Compound	Symmetry	Functional	Energy separation ΔE to the next valence band [eV]
monoclinic MgSn(AsO4)2	C2/m, #12	DFT-r2SCAN	0.67
triclinic Y6OsI10	P-1, #2	r2SCAN+rVV10	0.06
SrY2Te4	Pnma	r2SCAN+rVV10	0.08
CuInZrSe2S	Cmcm	DFT-r2SCAN	0.21
LaPaSe4	P4/mmm	r2SCAN+rVV10	0.71
orthorhombic NaCeCuTe3	Cmcm, #63	r2SCAN+rVV10	0.00
CaZr(SO4)3	R3c	DFT-r2SCAN	0.00
triclinic C12H19BiCl2N2	P-1, #2	r2SCAN+rVV10	0.02
AgInW2O8	C2/c	DFT-r2SCAN	0.00
SrLaAuTeSe2	Cmcm	r2SCAN+rVV10	0.13
monoclinic Na2In2B2P4O16(OH)2	P2_1/c, #14	DFT-r2SCAN	0.00
rhombohedral Sr6YRh(BO3)6	R-3, #148	DFT-r2SCAN	0.00
CsNaSe	P4/nmm	r2SCAN+rVV10	0.00
triclinic C30H28S2	P-1, #2	r2SCAN+rVV10	0.75
monoclinic C14H14N8S4	P2_1/c, #14	r2SCAN+rVV10	0.00
triclinic TmMoO4Br	P-1, #2	DFT-r2SCAN	0.50
rhombohedral Cd2Pt3O8	R-3m, #166	DFT-r2SCAN	0.00
monoclinic K2Pt(CN)4Cl2	P2_1/c, #14	DFT-r2SCAN	0.08
hexagonal Ba2Ag2AsP	P-6m2, #187	r2SCAN+rVV10	0.00
C15H14O5S	P-1	r2SCAN+rVV10	0.28
triclinic C24H18Cl2N4O2	P-1, #2	r2SCAN+rVV10	0.29
triclinic CsHg2InBr4	P1, #1	r2SCAN+rVV10	0.75
rhombohedral Na3Er3ZrS8	R-3m, #166	DFT-r2SCAN	0.00
orthorhombic C6H2CaO4S	Pbcm, #57	r2SCAN+rVV10	0.00